Calculated properties

formula, symmetry, functional, result
rocksalt strontium monosulfide, -, SCAN, unit-cell volume (8 atoms) 220.0 Å³
MoW4, R-3m, DFT (r2SCAN), "unit cell volume (hexagonal axes, 15 atoms) 237.8 Å³; volume per atom 15.85 Å³"
TiTa3C4, I4/mmm, DFT (r2SCAN), volume of the unit cell (16 atoms) 174.1 Å³
SrMnGe, P4/nmm, DFT (r2SCAN), conventional cell volume (Z = 2) 144.7 Å³
KHgI3, Pm-3m, MACE-MPA-0 (machine-learned potential), cell volume V 219.5 Å³; number of formula units Z 1; volume per atom 43.90 Å³
Hf3SnS8, P2, PET-OMAD-S (machine-learned potential), conventional cell volume (Z = 1) 257.5 Å³
CoSBr, Pmmn, r2SCAN+rVV10, conventional cell volume 117.4 Å³; number of atoms in the cell 6
C6H12CaMnO12, C2/c, r2SCAN+U+rVV10, unit cell volume 1167 Å³; number of formula units Z 4
SSc2Te2, C2/c, DFT (r2SCAN), volume of the unit cell (Z = 4) 532.6 Å³
BaHgF6, R-3m, DFT (r2SCAN), cell volume (hexagonal axes) 373.2 Å³; number of formula units Z 3
AlNO4, P21, hybrid DFT (HSE06), cell volume (12 atoms) 134.4 Å³
As2CsRu2, I4/mmm, DFT (r2SCAN), conventional cell volume 243.6 Å³; number of atoms in the cell 10; volume per atom 24.36 Å³
Pt2PdNi3, P3m1, hybrid DFT (HSE06), cell volume (Z = 1) 82.13 Å³
Nb6PtRh, Pm-3, LAK, unit-cell volume 142.7 Å³; number of formula units Z 1
CuO2Pd, R-3m, DFT (r2SCAN), unit cell volume (hexagonal axes) 132.6 Å³; number of atoms in the cell 12; volume per atom 11.05 Å³
CoRhTa2, Pmmm, optB88-vdW, unit cell volume (4 atoms) 60.12 Å³; volume per atom 15.03 Å³